C4H10N8O6 (space group P-1, no. 2) | r2SCAN+rVV10 | electron mass parallel to the a-axis 11 m_e
C14H28Li4O20 (space group P-1, no. 2) | r2SCAN+rVV10 | electron effective mass at 17° from the c axis 31 m_e